Q: What does PBE give for AsBaK in P4/nmm, #129?
A: The magnetic moment is 0.00 μB/formula unit.

Task: estimate the SCAN result for Co₃Hf in Pm3̄m, #221.
Answer: net moment 2.92 μB per formula unit

Q: What does AM05 give for Co₄MnSi₂Ti in P4/nmm, #129 (remark: another spin order may be lower)?
A: The net moment is 6.81 μB per formula unit.

Task: estimate the r²SCAN result for Ag₂HfO₅Ti in Cmm2, #35.
Answer: total spin moment 0.00 μB per formula unit

Task: estimate the r²SCAN result for Sc4Zr15N20 in R-3m.
Answer: total spin moment 0.00 μB per formula unit

Task: estimate the optB88-vdW result for infinite-layer CaFeO₂ in P4/mmm, #123 (remark: other calculations of this phase find no net moment).
Answer: total magnetic moment 3.09 μB per formula unit

Q: What does r²SCAN give for GaSb₃Zr₂ in P4̄m2, #115?
A: The magnetic moment per formula unit is 0.00 μB.

Task: estimate the r²SCAN+rVV10 result for Ag₈Cd₄Ge₃NbSe₄Te₁₂ in Cm, #8 (remark: the magnetic order is undecided).
Answer: net moment 0.98 μB per formula unit